RbPbCo2Br8 (R-3)
functional: r2SCAN+U+rVV10
E_above_hull: 97 meV atom⁻¹
total DOS at the Fermi energy: 0.61 per eV per atom
γ_bare: 17.3 mJ/(mol K²)
D_calc: 4.60 g/cm^3
energy of formation including the spin-orbit interaction: -0.838 eV per atom

Rh2CoSn (I4/mmm)
functional: DFT (r2SCAN)
heat capacity at constant volume (50 K): 27.6 J/(mol K)
heat capacity at constant volume (100 K): 65.6 J/(mol K)
heat capacity at constant volume (200 K): 89.2 J/(mol K)
heat capacity at constant volume (298 K): 94.8 J/(mol K)
heat capacity at constant volume (600 K): 98.4 J/(mol K)
heat capacity at constant volume (1000 K): 99.2 J/(mol K)

IrAgZn6 (Pmm2)
functional: DFT (r2SCAN)
E_above_hull: 49 meV atom⁻¹
E_coh: 2.49 eV per atom
total DOS at the Fermi energy: 0.28 per eV per atom
γ_bare: 5.28 mJ/(mol K²)
D_calc: 10.15 g/cm^3
energy of formation including the spin-orbit interaction: -0.136 eV per atom

C4H4CuN4O6 (Pmna)
functional: r2SCAN+rVV10
heat capacity at constant volume (50 K): 63 J/(mol K)
heat capacity at constant volume (100 K): 118 J/(mol K)
heat capacity at constant volume (200 K): 175 J/(mol K)
heat capacity at constant volume (298 K): 224 J/(mol K)
heat capacity at constant volume (600 K): 334 J/(mol K)
heat capacity at constant volume (1000 K): 399 J/(mol K)

LiBeP (P6_3/mmc)
functional: r2SCAN, harmonic
band-edge frequency ratio f_upper/f_lower of the first phononic bandgap calculated with r2SCAN (1 if no gap exists): 1.59
E_ZPE (r2SCAN): 63.0 meV atom⁻¹
vib. entropy (298 K, r2SCAN): 59.1 J/(mol K)

Gd2AgSi3 (Imm2)
functional: DFT (r2SCAN)
E_above_hull: 0.0 meV atom⁻¹
E_coh: 4.79 eV per atom
total DOS at the Fermi energy: 0.38 per eV per atom
γ_bare: 5.40 mJ/(mol K²)
D_calc: 6.93 g/cm^3

Li3VS4 (P-43m)
functional: r2SCAN, harmonic
band-edge frequency ratio f_upper/f_lower of the first phononic bandgap calculated with r2SCAN (1 if no gap exists): 1.8
E_ZPE (r2SCAN): 49.9 meV atom⁻¹
vib. entropy (298 K, r2SCAN): 211.2 J/(mol K)

IrPt3 (P4/mmm)
functional: PET-OMAD-S (machine-learned potential)
lowest zone-center optical phonon frequency (negative if imaginary): 82.70 cm^-1
average linear thermal expansion coefficient at 300 K: 6.812 ×10⁻⁶ K⁻¹
average Grüneisen parameter at 300 K: 2.150
molar heat capacity at constant pressure and 300 K: 97.72 J/(mol K)
entropy (298.15 K): 154.52 J/(mol K)

MgLaNi2Ga2 (P-3m1)
functional: PBEsol+DMFT
electronic specific-heat coefficient γ: 9.744 mJ/(mol K²)

RuRhSi2 (Cm)
functional: DFT (r2SCAN)
E_above_hull: 81 meV atom⁻¹
E_coh: 5.94 eV per atom
total DOS at the Fermi energy: 0.29 per eV per atom
γ_bare: 2.76 mJ/(mol K²)
D_calc: 8.45 g/cm^3

ilmenite-type CuVO3 (R-3)
functional: DFT-PBEsol
lowest zone-center optical phonon frequency (negative if imaginary): 125.1 cm^-1
average linear thermal expansion coefficient at 300 K: 12.78 ×10⁻⁶ K⁻¹
average Grüneisen parameter at 300 K: 1.977
molar heat capacity at constant pressure and 300 K: 98.90 J/(mol K)
entropy (298.15 K): 97.85 J/(mol K)

RhAl (P213), on the lattice of PtAl
functional: PBEsol+DMFT
electronic specific-heat coefficient γ: 0.682 mJ/(mol K²)

amorphous germanium-tellurium-selenium (44 at.% Ge, 12 at.% Te and 44 at.% Se)
functional: r2SCAN+rVV10
remark: a learned potential made the glass
lattice vibrational entropy at 300 K: 4.96 k_B per atom
zero-point energy: 25.6 meV atom⁻¹

YAg2Al (Fm-3m)
functional: DFT (r2SCAN)
E_above_hull: 51 meV atom⁻¹
E_coh: 3.70 eV per atom
total DOS at the Fermi energy: 0.34 per eV per atom
γ_bare: 3.16 mJ/(mol K²)
D_calc: 7.01 g/cm^3

In2HfO5 (Pnma)
functional: DFT (r2SCAN)
lattice vibrational entropy at 50 K: 15.2 J/(mol K)
lattice vibrational entropy at 100 K: 51.2 J/(mol K)
lattice vibrational entropy at 200 K: 121.6 J/(mol K)
lattice vibrational entropy at 298 K: 180.0 J/(mol K)
lattice vibrational entropy at 600 K: 302.4 J/(mol K)
lattice vibrational entropy at 1000 K: 400.0 J/(mol K)

WTi3C4 (P-6m2)
functional: PBEsol+DMFT
electronic specific-heat coefficient γ: 19.512 mJ/(mol K²)